formula & space group & theory & unit-cell volume (Z = 2) [Å³] \\
\hline
Cd$_{14}$GeTe$_{16}$ & No. 121 & r2SCAN+rVV10 & 2140 \\